monoclinic Tl2Pt3SeS3 [Cm] was studied in r2SCAN+rVV10, where its unit cell volume (Z = 2) equals 381.4 Å³ and its volume per atom equals 21.19 Å³. Within HSE, orthorhombic Os2Si3 [Pbcn] is found to have a unit cell volume of 554.0 Å³ and a number of formula units Z of 8. Al3O5 [C2/m] was studied in r²SCAN, where its cell volume V (Z = 16) equals 1322 Å³ and its volume per atom equals 10.33 Å³. Within GGA-PBE, rocksalt ScSe [Fm-3m] is found to have a volume of the conventional unit cell of 163.9 Å³ and a number of formula units Z of 4. orthorhombic Cu2HgSnS4 [Pmn2_1] was studied in GGA-PBE, where its unit cell volume equals 352.0 Å³ and its number of atoms in the cell equals 16. Within WC, Pb3NBi [Pm-3m] is found to have a unit cell volume of 127.4 Å³, a number of formula units Z of 1 and a volume per atom of 25.49 Å³. monoclinic AuAlSSe [Pm] was studied in r2SCAN+D3(BJ), where its conventional cell volume (Z = 2) equals 185.6 Å³. Within r²SCAN, tetragonal Cd4ZnSeTe4 [I-4m2] is found to have a unit cell volume of 650.5 Å³ and a number of formula units Z of 2. Within r2SCAN+rVV10, trigonal MnTi2S6 [P-3m1] is found to have a conventional cell volume of 170.3 Å³ and a number of atoms in the cell of 9. monoclinic Cu7S3Cl4 [Cm] was studied in r²SCAN, where its cell volume equals 523.6 Å³, its number of formula units Z equals 2 and its volume per atom equals 18.70 Å³. Within GGA-PBEsol, orthorhombic BaIn2Te4 [Cccm] is found to have a volume of the conventional unit cell of 1025 Å³, a number of formula units Z of 4 and a volume per atom of 36.62 Å³. Within r²SCAN, Li3NbS4 [P-43m] is found to have a unit cell volume of 222.1 Å³, a number of atoms in the cell of 8 and a volume per atom of 27.76 Å³. CdBeZnHgTe4 [I-4] was studied in GGA-PBEsol, where its unit-cell volume equals 466.5 Å³, its number of atoms in the cell equals 16 and its volume per atom equals 29.16 Å³. GeTa2C2Sn [I-4m2] was studied in LDA, where its unit-cell volume (12 atoms) equals 202.9 Å³. Within vdW-DF2, Cu3Au-type TiIr3 is found to have a volume of the conventional unit cell (Z = 1) of 62.66 Å³. monoclinic ordered Ga0.25Al0.75N [Pm] was studied in GGA-PBEsol, where its cell volume equals 85.51 Å³ and its number of atoms in the cell equals 8. Within HSE, tetragonal AuInS2 [P4_2/m] is found to have a unit cell volume of 271.7 Å³ and a number of atoms in the cell of 8. Within PET-OMAD-S (machine-learned potential), hexagonal Ba2Ag3In6 [P-62m] is found to have a unit cell volume (11 atoms) of 295.6 Å³. Within optB88-vdW, 1T-HfSe2 [P-3m1] is found to have a unit cell volume of 77.19 Å³ and a number of atoms in the cell of 3. tetragonal NaSrPbLaTi4O12 [P-42m] was studied in GGA-PBE, where its unit-cell volume equals 242.0 Å³ and its number of formula units Z equals 1. Within GGA-PBEsol, tetragonal CaCo2BP [I4mm] is found to have a volume of the unit cell of 129.6 Å³, a number of formula units Z of 2 and a volume per atom of 12.96 Å³. Sc3AlO [Pm-3m] was studied in PET-OMAD-S (machine-learned potential), where its conventional cell volume equals 81.65 Å³, its number of formula units Z equals 1 and its volume per atom equals 16.33 Å³. tetragonal CdSn3O4 [P4mm] was studied in rev-vdW-DF2, where its cell volume (8 atoms) equals 144.3 Å³. monoclinic Cs2(SH)I [P2_1/m] was studied in r2SCAN+rVV10, where its cell volume equals 342.4 Å³ and its number of formula units Z equals 2. monoclinic ordered WSe0.5S0.25Te1.25 [Cm] was studied in rev-vdW-DF2, where its unit cell volume (24 atoms) equals 564.1 Å³. hexagonal SrCaOTe [P6_3mc] was studied in SevenNet-l3i5 (machine-learned potential), where its volume of the unit cell (8 atoms) equals 230.9 Å³. simple cubic Ge was studied in GFN1-xTB (tight binding), where its volume of the unit cell equals 19.82 Å³ and its number of atoms in the cell equals 1. Within r2SCAN+U, orthorhombic Lu2NiO5 [Pbam] is found to have a unit cell volume (32 atoms) of 372.8 Å³. Within GGA-PBEsol, hexagonal ordered AgMg1.5Zn0.5 [P6_3/mmc] is found to have a volume of the conventional unit cell (12 atoms) of 223.4 Å³ and a volume per atom of 18.62 Å³. Within GGA-PBEsol, triclinic InPSSe3 [P1] is found to have a unit cell volume of 158.3 Å³ and a number of atoms in the cell of 6. Within LDA, orthorhombic ordered Sc0.75Ga0.25N [Pmmm] is found to have a unit cell volume of 84.22 Å³ and a number of atoms in the cell of 8. rhombohedral Y2C [R-3m] was studied in PET-OMAD-S (machine-learned potential), where its volume of the unit cell (hexagonal axes) equals 200.2 Å³ and its number of formula units Z equals 3.